Computed values

[TASK] CoPd (space group P-6m2): total spin moment = 2.30 μB/formula unit
[GGA-PBE] Mo2CrC2 (space group P4/mbm): total spin moment = 0.00 μB/formula unit